{"compound": "Pd5SrTe2", "space_group": "Immm, #71", "method": "r2SCAN meta-GGA", "unscreened Drude plasma frequency ħω_p [eV]": 3.31, "smallest eigenvalue of the unscreened plasma frequency tensor [eV]": 2.88, "energy of the lowest plasmon mode [eV]": 12.80, "−Re(ε)/Im(ε) at a wavelength of 633 nm": 0.03, "α_s (opaque sample) [%]": 48, "T_vis of a 10 nm film [%]": 40}